rhombohedral sodium scandium sulfide (NaScS2) (R-3m), absolute temperature 600 K
functional: r²SCAN
median velocity of phonons carrying heat along the best-conducting direction: 2.3 km s⁻¹
median lifetime of heat-carrying phonons along the direction of highest thermal conductivity: 1.9 ps

KBr2Cl6 (C2/c)
functional: r²SCAN+rVV10
magnitude of the Br quadrupole coupling constant: 786 MHz
highest ν_NQR(Br): 395 MHz

tetragonal Hf2CrZn intermetallic (P4/mmm)
functional: r²SCAN
net magnetic moment μ: 0.37 μB/atom

rhombohedral lithium molybdenum nitride (LiMoN2) (R3m)
functional: r²SCAN
remark: the magnetic order is undecided
net magnetic moment μ: 0.08 μB/atom

orthorhombic Mg2Y3Au2AgIn (Amm2)
functional: PET-OMat-S (machine-learned potential)
remark: doubtful: it relaxed to a cell whose proportions differ from the given one's by over 8%; without LO-TO splitting
top zone-centre optical mode: 242 1/cm

monoclinic rubidium plutonium titanium bromide (RbPuTiBr6) (Cc)
functional: r²SCAN+U+rVV10
saturation magnetization: 0.25 T

glassy SiO2-TiO2-Nb2O5 (37.9 mol% TiO2 and 18.3 mol% Nb2O5, balance SiO2)
functional: r²SCAN+rVV10
remark: a learned potential made the glass; this method failed its lab check; its conductivities tend to be low
κAF at 600 K: 1.01 W/m-K

orthorhombic LaCu3Al5 intermetallic (Cmcm)
functional: r²SCAN
(ρλ)_max (worst transport axis): 50.4 ×10⁻¹⁶ Ω m²